Simulation summary

When LaMgAu4Al2 [R-3m] is calculated with r²SCAN, the number of electrons in occupied 5d states per La atom is 2.2, the normalized first moment of the occupied La 5d projected density of states about EF is -2.42 eV, the number of electrons in occupied 4f states per La atom is 0.2, the normalized first moment of the occupied La 4f projected density of states about EF is -2.28 eV, the number of electrons in occupied 5d states per Au atom is 9.6 and the normalized first moment of the occupied Au 5d projected density of states about EF is -5.27 eV. When La₃U₂O₁₀ [No. 1] is calculated with r2SCAN+U, the number of electrons in occupied 5d states per La atom is 1.1, the barycentre of the filled part of the La 5d band referenced to the valence band edge Ev is -3.51 eV, the number of electrons in occupied 4f states per La atom is 0.2, the barycentre of the filled part of the La 4f band referenced to the valence band edge Ev is -2.36 eV, the number of electrons in occupied 6d states per U atom is 1.5 and the barycentre of the filled part of the U 6d band referenced to the valence band edge Ev is -4.34 eV. We ran r2SCAN+rVV10 on C₈H₃Br₂NO₂ [No. 2] and found that its number of electrons in occupied 2p states per N atom is 3.9, its barycentre of the filled part of the N 2p band referenced to the valence band edge Ev is -5.83 eV, its number of electrons in occupied 4p states per Br atom is 5.0 and its barycentre of the filled part of the Br 4p band referenced to the valence band edge Ev is -2.11 eV. When Li2MoO3(TeO3) [P21/c] is calculated with r²SCAN, the number of electrons in occupied 4d states per Mo atom is 3.4, the barycentre of the filled part of the Mo 4d band referenced to the valence band edge Ev is -4.20 eV, the number of electrons in occupied 5s states per Te atom is 1.4, the barycentre of the filled part of the Te 5s band referenced to the valence band edge Ev is -7.87 eV, the number of electrons in occupied 5p states per Te atom is 1.9 and the barycentre of the filled part of the Te 5p band referenced to the valence band edge Ev is -3.94 eV. We ran r2SCAN+rVV10 on C₁₄H₁₅IO₄S [No. 2] and found that its number of electrons in occupied 3p states per S atom is 2.8, its barycentre of the filled part of the S 3p band referenced to the valence band edge Ev is -4.96 eV, its number of electrons in occupied 5p states per I atom is 5.0 and its barycentre of the filled part of the I 5p band referenced to the valence band edge Ev is -1.58 eV. When C4H8Cl4O2Re [C2/c] is calculated with r2SCAN+rVV10, the number of electrons in occupied 2p states per O atom is 4.4, the barycentre of the filled part of the O 2p band referenced to the valence band edge Ev is -4.57 eV, the number of electrons in occupied 3p states per Cl atom is 5.3 and the barycentre of the filled part of the Cl 3p band referenced to the valence band edge Ev is -2.39 eV. We ran r2SCAN+rVV10 on Sr2EuSe3 [P-3m1] and found that its number of electrons in occupied 5d states per Eu atom is 1.4, its number of electrons in occupied 4f states per Eu atom is 6.9, its normalized first moment of the occupied Eu 4f projected density of states about EF is -0.17 eV, its number of electrons in occupied 4p states per Se atom is 5.1 and its normalized first moment of the occupied Se 4p projected density of states about EF is -3.56 eV. When Ca₂Ni₃AlGe₄ [No. 115] is calculated with r²SCAN, the number of electrons in occupied 4p states per Ge atom is 3.3 and the normalized first moment of the occupied Ge 4p projected density of states about EF is -3.29 eV. We ran r2SCAN+rVV10 on Ca₂Mg(NO₃)₆·12H₂O [No. 148] and found that its number of electrons in occupied 2p states per N atom is 1.8, its barycentre of the filled part of the N 2p band referenced to the valence band edge Ev is -7.46 eV, its number of electrons in occupied 1s states per H atom is 0.4, its barycentre of the filled part of the H 1s band referenced to the valence band edge Ev is -6.69 eV, its number of electrons in occupied 2p states per O atom is 4.7 and its barycentre of the filled part of the O 2p band referenced to the valence band edge Ev is -3.13 eV. When LiAg5Br6 [P3m1] is calculated with r2SCAN+rVV10, the number of electrons in occupied 4d states per Ag atom is 9.9, the barycentre of the filled part of the Ag 4d band referenced to the valence band edge Ev is -2.83 eV, the number of electrons in occupied 4p states per Br atom is 5.5 and the barycentre of the filled part of the Br 4p band referenced to the valence band edge Ev is -2.82 eV. We ran r2SCAN+U on Cd2AuPuO6 [C2/m] and found that its number of electrons in occupied 4d states per Cd atom is 9.9, its barycentre of the filled part of the Cd 4d band referenced to the valence band edge Ev is -7.33 eV, its number of electrons in occupied 5d states per Au atom is 8.7, its barycentre of the filled part of the Au 5d band referenced to the valence band edge Ev is -4.12 eV, its number of electrons in occupied 6d states per Pu atom is 1.6 and its barycentre of the filled part of the Pu 6d band referenced to the valence band edge Ev is -4.14 eV. When Zr₂Au₂Ga₃ [No. 63] is calculated with r²SCAN, the number of electrons in occupied 4p states per Ga atom is 2.3 and the normalized first moment of the occupied Ga 4p projected density of states about EF is -3.38 eV. We ran r2SCAN+rVV10 on C₁₅H₁₃N₃O₅SZn [No. 2] and found that its number of electrons in occupied 2p states per N atom is 3.7, its barycentre of the filled part of the N 2p band referenced to the valence band edge Ev is -4.34 eV, its number of electrons in occupied 1s states per H atom is 0.6, its barycentre of the filled part of the H 1s band referenced to the valence band edge Ev is -5.83 eV, its number of electrons in occupied 3d states per Zn atom is 9.9 and its barycentre of the filled part of the Zn 3d band referenced to the valence band edge Ev is -4.35 eV. We ran r²SCAN on NbGe [No. 198] and found that its number of electrons in occupied 4d states per Nb atom is 4.3, its normalized first moment of the occupied Nb 4d projected density of states about EF is -2.15 eV, its number of electrons in occupied 4s states per Ge atom is 1.3, its normalized first moment of the occupied Ge 4s projected density of states about EF is -8.69 eV, its number of electrons in occupied 4p states per Ge atom is 2.7 and its normalized first moment of the occupied Ge 4p projected density of states about EF is -2.97 eV. When Mg3NbRh4 [Pmmm] is calculated with r²SCAN, the number of electrons in occupied 4d states per Nb atom is 4.1, the normalized first moment of the occupied Nb 4d projected density of states about EF is -3.51 eV, the number of electrons in occupied 4d states per Rh atom is 8.6 and the normalized first moment of the occupied Rh 4d projected density of states about EF is -2.48 eV. We ran r²SCAN on Ca₂Pd₄AgAs₃ [No. 115] and found that its number of electrons in occupied 4d states per Pd atom is 9.4, its normalized first moment of the occupied Pd 4d projected density of states about EF is -3.30 eV, its number of electrons in occupied 4d states per Ag atom is 9.9, its normalized first moment of the occupied Ag 4d projected density of states about EF is -4.78 eV, its number of electrons in occupied 4s states per As atom is 1.7 and its normalized first moment of the occupied As 4s projected density of states about EF is -11.55 eV. When In₁₂Ga₂Sn₅ [No. 12] is calculated with r²SCAN, the number of electrons in occupied 5s states per In atom is 1.3, the normalized first moment of the occupied In 5s projected density of states about EF is -4.62 eV, the number of electrons in occupied 5p states per In atom is 1.7, the normalized first moment of the occupied In 5p projected density of states about EF is -3.67 eV, the number of electrons in occupied 4s states per Ga atom is 1.2 and the normalized first moment of the occupied Ga 4s projected density of states about EF is -6.02 eV. When ScCoIr₂B [No. 123] is calculated with r²SCAN, the number of electrons in occupied 2p states per B atom is 2.8 and the normalized first moment of the occupied B 2p projected density of states about EF is -5.44 eV. We ran r²SCAN on K2Lu(CO3)(PO4) [P21/m] and found that its number of electrons in occupied 2p states per C atom is 1.4, its barycentre of the filled part of the C 2p band referenced to the valence band edge Ev is -5.48 eV, its number of electrons in occupied 3p states per P atom is 1.1, its barycentre of the filled part of the P 3p band referenced to the valence band edge Ev is -5.32 eV, its number of electrons in occupied 2p states per O atom is 4.9 and its barycentre of the filled part of the O 2p band referenced to the valence band edge Ev is -2.85 eV. We ran r²SCAN on Ag₂Cr₂VS₆ [No. 12] and found that its number of electrons in occupied 3p states per S atom is 4.7 and its barycentre of the filled part of the S 3p band referenced to the valence band edge Ev is -3.09 eV. We ran r²SCAN on TaMnZn [No. 166] and found that its number of electrons in occupied 5d states per Ta atom is 4.3, its normalized first moment of the occupied Ta 5d projected density of states about EF is -1.91 eV, its number of electrons in occupied 3d states per Mn atom is 5.8, its normalized first moment of the occupied Mn 3d projected density of states about EF is -2.42 eV, its number of electrons in occupied 3d states per Zn atom is 9.9 and its normalized first moment of the occupied Zn 3d projected density of states about EF is -7.48 eV. We ran r²SCAN on Zr₄TaAl₃ [No. 140] and found that its number of electrons in occupied 4d states per Zr atom is 3.1, its normalized first moment of the occupied Zr 4d projected density of states about EF is -1.43 eV, its number of electrons in occupied 5d states per Ta atom is 4.0, its normalized first moment of the occupied Ta 5d projected density of states about EF is -1.70 eV, its number of electrons in occupied 3p states per Al atom is 2.4 and its normalized first moment of the occupied Al 3p projected density of states about EF is -2.04 eV. We ran r²SCAN on MgIn2(BO3)2 [P-1] and found that its number of electrons in occupied 2p states per O atom is 5.0 and its barycentre of the filled part of the O 2p band referenced to the valence band edge Ev is -3.95 eV. When TlUV₂O₈ [No. 164] is calculated with r2SCAN+U, the number of electrons in occupied 5f states per U atom is 2.5, the barycentre of the filled part of the U 5f band referenced to the valence band edge Ev is -1.69 eV, the number of electrons in occupied 3d states per V atom is 2.9, the barycentre of the filled part of the V 3d band referenced to the valence band edge Ev is -3.68 eV, the number of electrons in occupied 2p states per O atom is 4.7 and the barycentre of the filled part of the O 2p band referenced to the valence band edge Ev is -2.77 eV. We ran r²SCAN on La₃Al₃Sn₂ [No. 63] and found that its number of electrons in occupied 5d states per La atom is 2.2, its normalized first moment of the occupied La 5d projected density of states about EF is -1.74 eV, its number of electrons in occupied 4f states per La atom is 0.1, its normalized first moment of the occupied La 4f projected density of states about EF is -1.56 eV, its number of electrons in occupied 3p states per Al atom is 2.1 and its normalized first moment of the occupied Al 3p projected density of states about EF is -2.37 eV. We ran r²SCAN on Y₂RuPtC [No. 123] and found that its number of electrons in occupied 4d states per Y atom is 1.9, its normalized first moment of the occupied Y 4d projected density of states about EF is -2.66 eV, its number of electrons in occupied 4d states per Ru atom is 7.1, its normalized first moment of the occupied Ru 4d projected density of states about EF is -2.52 eV, its number of electrons in occupied 5d states per Pt atom is 9.1 and its normalized first moment of the occupied Pt 5d projected density of states about EF is -2.92 eV. When Mo₂Si [No. 140] is calculated with r²SCAN, the number of electrons in occupied 4d states per Mo atom is 5.3, the normalized first moment of the occupied Mo 4d projected density of states about EF is -2.73 eV, the number of electrons in occupied 3p states per Si atom is 2.7 and the normalized first moment of the occupied Si 3p projected density of states about EF is -4.65 eV. We ran r2SCAN+rVV10 on Ba2Pt3AuSb4 [P-4m2] and found that its number of electrons in occupied 5p states per Ba atom is 6.0, its normalized first moment of the occupied Ba 5p projected density of states about EF is -13.47 eV, its number of electrons in occupied 5d states per Pt atom is 9.2, its normalized first moment of the occupied Pt 5d projected density of states about EF is -3.40 eV, its number of electrons in occupied 5d states per Au atom is 9.7 and its normalized first moment of the occupied Au 5d projected density of states about EF is -4.87 eV. When La2Rh3AuSb4 [P-4m2] is calculated with r²SCAN, the number of electrons in occupied 5d states per La atom is 2.2, the normalized first moment of the occupied La 5d projected density of states about EF is -2.50 eV, the number of electrons in occupied 4f states per La atom is 0.2, the normalized first moment of the occupied La 4f projected density of states about EF is -1.65 eV, the number of electrons in occupied 4d states per Rh atom is 8.5 and the normalized first moment of the occupied Rh 4d projected density of states about EF is -2.58 eV. We ran r²SCAN on Ba₂SbO₅ [No. 62] and found that its number of electrons in occupied 2p states per O atom is 5.1 and its normalized first moment of the occupied O 2p projected density of states about EF is -1.68 eV. We ran r²SCAN on MnPtZn2 [Fm-3m] and found that its number of electrons in occupied 3d states per Mn atom is 5.7, its normalized first moment of the occupied Mn 3d projected density of states about EF is -3.29 eV, its number of electrons in occupied 5d states per Pt atom is 9.3, its normalized first moment of the occupied Pt 5d projected density of states about EF is -3.68 eV, its number of electrons in occupied 3d states per Zn atom is 10 and its normalized first moment of the occupied Zn 3d projected density of states about EF is -7.62 eV. When YZr2Ga [Cmcm] is calculated with r²SCAN, the number of electrons in occupied 4p states per Ga atom is 2.6 and the normalized first moment of the occupied Ga 4p projected density of states about EF is -1.43 eV.